DFT results

r²SCAN+U predicts that NiCoFeF6 [P42nm] has an electrons per atom (filled shells, Ni 3d) of 8.1, a band centre from the valence band top (filled shells, Ni 3d) of -3.85 eV, an electrons per atom (filled shells, Co 3d) of 7.1, a band centre from the valence band top (filled shells, Co 3d) of -3.43 eV, an electrons per atom (filled shells, Fe 3d) of 6.1 and a band centre from the valence band top (filled shells, Fe 3d) of -3.22 eV.
r²SCAN with HSE06 band edges gives a Sn-on-Bi substitution (Sn_{Bi}) in bismuth orthoarsenate (BiAsO4) [P21/c, monoclinic] (in the growth that favours it most) a formation energy with Fermi level at valence band top (charge 0) of 2.02 eV and a formation energy with Fermi level at valence band top (charge -1) of 4.36 eV.
r²SCAN with HSE06 band edges predicts that Be on Ge's site in diamond-cubic Ge [Fd-3m] (in the growth that favours it most) (remark: further charges may be stable) has a formation energy with Fermi level at valence band top (charge 0) of 1.24 eV, a formation energy with Fermi level at valence band top (charge -1) of 1.25 eV and a formation energy with Fermi level at valence band top (charge -2) of 1.30 eV.
r2SCAN predicts that Pb6SSe4Te [P1, triclinic] has a lattice constant a of 4.386 Å, a lattice constant b of 8.836 Å and a lattice constant c of 9.808 Å.
r²SCAN+rVV10 predicts that Mg4Te3Se [Pmn21, orthorhombic] has a net magnetic moment of 0.0 μB/atom.
r²SCAN+rVV10 gives MoWTeSe3 [P-6m2, hexagonal] (at 300 K) a cubic forces at classical thermal displacements percent of harmonic of 13, a four phonon percent of heat carrying phonons scattering of 2 and a tunnelling percent of conductivity of 0.00.
r²SCAN+rVV10 shifted to the HSE06 gap predicts that TmDyNa2Se4 [P2/m, monoclinic] has a refractive index at 589 nm (perpendicular to the ab plane) of 2.40, a refractive index at 589 nm (along b) of 2.58 and a refractive index at 589 nm (along a) of 2.58.
r²SCAN+rVV10 predicts that CeRb2Cl8 [C2/m, monoclinic] has a formation energy of -1.9 eV/atom.
r²SCAN+D3(BJ) gives a sheet of AgGaP2S6 [C2] (1 layer) a surface ionization energy of 6.0 eV.
HSE06 predicts that Mo2SbS2 [P21/m, monoclinic] has a computed band gap with spin-orbit coupling of 0.00 eV.
r²SCAN0 gives Th3P4-type La3S4 (remark: from a calculation that gave no moduli) an elastic constant C11 of 78.1 GPa, an elastic constant C12 of 80.6 GPa, an elastic constant C13 of 80.6 GPa, an elastic constant C33 of 78.1 GPa, an elastic constant C44 of 21.2 GPa and an elastic constant C66 of 21.2 GPa.
r2SCAN gives a neutral Al monovacancy (V_{Al}) in lanthanum aluminium oxide (LaAlO3) [I4/mcm, tetragonal] (Al-rich) a formation energy of 13.0 eV.